Simulation summary

r2SCAN+rVV10 run on orthorhombic BiCdSe₂Br in Pnma, orthorhombic finished: mean phonon frequency (Bi) = 75 cm-1, mean phonon frequency (Cd) = 90 cm-1, mean phonon frequency (Se) = 138 cm-1, mean phonon frequency (Br) = 93 cm-1
r²SCAN run on orthorhombic La₃BiO₄Cl₄ in Amm2, orthorhombic finished: distance to the next valence band = 0.30 eV